Simulation summary

YF₃ (space group No. 221) | DFT-r2SCAN | isochoric specific heat capacity (298 K): 0.600 J/(g K)